barium uranium telluride BaU$_2$Te$_4$ [Cmcm, orthorhombic] / PBE / conventional cell volume (28 atoms) 1021 Å³
cesium tantalum iodide Cs$_2$TaI$_6$ [P$\bar{3}$m1, trigonal] / PBEsol / cell volume V 365.6 Å³ / number of atoms in the cell 9 / volume per atom 40.62 Å³
AgMg2InS4 [Cm] / r2SCAN+rVV10 / unit cell volume 371.8 Å³ / number of atoms in the cell 16
indium gallium aluminum antimonide InGa$_3$Al$_2$Sb$_6$ [P3m1, trigonal] / r²SCAN / conventional cell volume (12 atoms) 360.9 Å³
Sb4GaAs5 [I-4] / PBEsol / cell volume V (20 atoms) 534.3 Å³
potassium protactinium vanadium selenide K$_3$PaV$_2$Se$_6$ [C2/m, monoclinic] / r2SCAN+rVV10 / unit cell volume (Z = 2) 609.6 Å³ / volume per atom 25.40 Å³
La8Cu3O16 [P-1] / r²SCAN / volume of the conventional unit cell 737.6 Å³ / number of formula units Z 2
orthorhombic PtSi [Pnma] / HSEsol / unit cell volume (Z = 4) 117.1 Å³ / volume per atom 14.64 Å³
laitakarite (Bi$_4$Se$_2$S) / rVV10 / unit cell volume (hexagonal axes) 651.3 Å³ / number of formula units Z 3
SnF$_2$O$_3$S$_2$ [P3$_1$21, trigonal] / r2SCAN+D3(BJ) / volume of the conventional unit cell (24 atoms) 364.7 Å³ / volume per atom 15.20 Å³
Ra$_3$SiO$_5$ [I4/mcm, tetragonal] / r²SCAN / volume of the conventional unit cell 651.6 Å³ / number of atoms in the cell 36
Ba3Ag4 [R-3] / r2SCAN+rVV10 / unit-cell volume (hexagonal axes) 1323 Å³ / number of atoms in the cell 42
niobium tin boride Nb$_4$SnB$_4$ [Immm, orthorhombic] / PBE / cell volume V (18 atoms) 232.9 Å³ / volume per atom 12.94 Å³
francium indium selenide FrInSe$_2$ [R$\bar{3}$m, rhombohedral] / r2SCAN+D3(BJ)-ATM / unit cell volume (hexagonal axes, Z = 3) 372.2 Å³
ZnGeAsP [I2$_1$2$_1$2$_1$, orthorhombic] / r2SCANh / volume of the unit cell 337.3 Å³ / number of atoms in the cell 16
Sn3Te4 [P21/c] / rVV10 / cell volume (Z = 2) 486.4 Å³